At the OFR2 level, LaRe2B2 in No. 139 shows a V/N of 16.9 A^3/atom.

According to r2SCAN+rVV10 with HSE06 band edges, Se vacancy in Rb2CuTaSe4 in Fddd (in the growth that favours it most) (remark: further charges may be stable) has an E_form at the VBM (q = +1) of 1.51 eV and an E_form at the VBM (q = 0) of 2.47 eV.

At the r²SCAN level, the 155Gd nuclear gamma resonance (NGR) spectrum of melilite-type Gd2Be2GeO7 shows a Gd IS (vs. SmPd3 source) of 0.57 mm/s, a quadrupolar coupling constant at the Gd nucleus of -10.28 mm/s, a main component V_zz of the EFG tensor at Gd of -23.4 ×10²¹ V/m² and a η of the EFG at Gd of 0.01.

At the r²SCAN level, CaPd5C3 in No. 164 shows a magnetization M of 0.00 μB/atom.

At the HSE06+D3 level, C3Cl3N3 in No. 15 (P = 8 GPa) shows an electron band mass of 2.39 m_e.

At the MACE-MPA-0 (machine-learned potential) level, Pt4GaSn in No. 123 shows a lowest ω_opt(Γ) (< 0 if imaginary) of 67.56 1/cm.

At the r2SCAN + SOC level, TiFe2Co in No. 216 shows a Ti orbital moment for magnetization along the a axis of -0.015 μ_B and a Co orbital moment for magnetization along the a axis of 0.056 μ_B.

At the r²SCAN level, Sc4Ir2CuZn in No. 166 shows a wavelength of the dip in reflectivity of 540 nm and a R_min at the reflectivity dip of 35 %.

At the r²SCAN level, Ac2PaPuN6 in No. 14 shows a per-atom electron population of the occupied Ac(6d) states of 1.2, a barycentre of the filled part of the Ac 6d band referenced to the valence band edge E_v of -2.55 eV, a per-atom electron population of the occupied Ac(5f) states of 0.4, a barycentre of the filled part of the Ac 5f band referenced to the valence band edge E_v of -2.16 eV, a per-atom electron population of the occupied Pa(6d) states of 1.9 and a barycentre of the filled part of the Pa 6d band referenced to the valence band edge E_v of -3.10 eV.

At the r²SCAN level, Ba4Ta2WO12 in No. 160 (at a temperature of 600 K) shows a wavenumber below which vibrational modes carry 50% of the heat current of 56 1/cm and a wavenumber below which vibrational modes carry 90% of the heat current of 316 1/cm.

According to HSE06, CdZrZnSn in No. 47 (remark: doubtful: it includes the strain energy of another functional's geometry) has an enthalpy of formation of -0.30 eV per atom.

According to r²SCAN, PrMg2Rh in Cmcm has a shear modulus of 27 GPa and a Young modulus of 70 GPa.

At the LDA level, In2AlPAs2 in No. 6 shows a theoretical band gap of 0.24 eV.

According to r²SCAN, Ta2NbSe4 in C2/m has a DOS at E_F with SOC of 0.38 per eV per atom.

At the rVV10 level, YFI2 in No. 194 (+3% (11-20) biaxial strain) shows a lowest ω_opt(Γ) (< 0 if imaginary) of 11.42 1/cm.

According to r2SCAN with HSE06 band edges, Al replacing Si (Al_Si) in TiSi2O6 in No. 15 (remark: further charges may be stable) has an unpaired-spin count for q = 0 of 1 and an unpaired-spin count for q = -1 of 0.00.